According to HSE06, tetragonal IrMnP2Sr in I-4m2 has a unit cell volume of 175.9 Å³, a number of formula units Z of 2 and a volume per atom of 17.59 Å³.
According to r2SCAN+D3(BJ), Ti6SiC2F6 in P-31m has a volume of the unit cell (15 atoms) of 180.1 Å³ and a volume per atom of 12.00 Å³.
According to PBEsol, tetragonal Cu2GeMgTe4 in I-42m has a volume of the unit cell (Z = 2) of 445.6 Å³ and a volume per atom of 27.85 Å³.
At the MACE-MPA-0 (machine-learned potential) level, In3BN2P2 in P-4m2 shows a cell volume (8 atoms) of 136.4 Å³.
At the PBEsol+D3 level, rhombohedral BiCa3H3P2Zn3 in R3 shows a volume of the unit cell (hexagonal axes) of 597.2 Å³ and a number of atoms in the cell of 36.
According to r2SCAN, monoclinic Se3SnTh in P2_1/m has a conventional cell volume of 286.7 Å³ and a number of atoms in the cell of 10.
At the HSE06 level, Sc2AsSe in Pmmn shows a unit cell volume of 162.6 Å³ and a number of atoms in the cell of 8.
According to MACE-MPA-0 (machine-learned potential), Ti4AuAsP2 in P-6m2 has a volume of the conventional unit cell (Z = 1) of 134.1 Å³ and a volume per atom of 16.76 Å³.
At the r2SCAN level, cubic CMn2Ti3V in Fd-3m shows a unit cell volume (Z = 16) of 1524 Å³.
According to r2SCAN, fcc Ti has a unit-cell volume of 69.31 Å³, a number of atoms in the cell of 4 and a volume per atom of 17.33 Å³.
At the r2SCAN level, tetragonal Al2MoTi3 in I4/mmm shows a volume of the unit cell of 382.3 Å³, a number of atoms in the cell of 24 and a volume per atom of 15.93 Å³.
At the PBEsol level, tetragonal GeNbSb in P4/nmm shows a volume of the unit cell (Z = 2) of 112.1 Å³.
According to r2SCAN+rVV10, hexagonal GdH2I4U in P-6m2 has a volume of the conventional unit cell of 220.8 Å³ and a number of formula units Z of 1.
According to PBEsol, half-Heusler GeIrTa has a volume of the unit cell (12 atoms) of 211.9 Å³.
At the r2SCAN+U level, orthorhombic CaCr2MnO6 in Amm2 shows a cell volume of 485.2 Å³ and a number of atoms in the cell of 40.
According to PBEsol, ReFeB2 in Amm2 has a unit-cell volume of 71.31 Å³ and a number of formula units Z of 2.
According to GFN1-xTB (tight binding), hexagonal close-packed Ru has a unit cell volume of 28.13 Å³ and a number of atoms in the cell of 2.
At the AM05 level, hexagonal CSi in P-6m2 shows a unit cell volume (Z = 1) of 17.75 Å³.
According to HSEsol, rhombohedral Ge4PtS2Se3 in R3m has a cell volume V (hexagonal axes, Z = 3) of 577.2 Å³ and a volume per atom of 19.24 Å³.
At the r2SCAN level, Zr3Pt3ZnAl2 in Amm2 shows a conventional cell volume of 317.2 Å³ and a number of atoms in the cell of 18.
According to r2SCAN, orthorhombic K2O2Zn in Ibam has a cell volume of 333.8 Å³ and a number of atoms in the cell of 20.
According to HISS, B20 MnSi (remark: doubtful) has a volume of the conventional unit cell of 108.8 Å³, a number of atoms in the cell of 8 and a volume per atom of 13.60 Å³.
At the PBEsol level, Hf4ZrTa5Si6 in P3 shows a unit cell volume (16 atoms) of 271.4 Å³.
According to PBEsol, tetragonal Ag4MgNi4 in I4/mmm has a unit-cell volume of 248.4 Å³ and a number of formula units Z of 2.
At the PBEsol level, monoclinic As3Ga2In2N in Cm shows a unit cell volume of 347.6 Å³ and a number of formula units Z of 2.
At the SevenNet-0 (machine-learned potential) level, HfZr2CN2 in Imm2 shows a cell volume (12 atoms) of 149.0 Å³.
According to MACE-MPA-0 (machine-learned potential), hexagonal CrRh2 in P-62m has a cell volume V (Z = 3) of 119.6 Å³.
At the r2SCAN level, Sr3SeF3 in R-3 shows a unit cell volume (hexagonal axes) of 968.9 Å³ and a number of atoms in the cell of 42.
At the SOGGA11 level, monoclinic AlAs2Ga3NSb in Pm shows a conventional cell volume (8 atoms) of 163.9 Å³.
At the r2SCAN level, monoclinic HgMgSSe3Zn2 in Cm shows a unit-cell volume of 389.4 Å³, a number of atoms in the cell of 16 and a volume per atom of 24.34 Å³.
According to MACE-MPA-0 (machine-learned potential), monoclinic CN4Zr5 in C2/m has a unit cell volume (Z = 2) of 247.3 Å³.
At the r2SCAN+D4 level, hexagonal HfI2 in P6_3/mmc shows a volume of the conventional unit cell (6 atoms) of 183.1 Å³.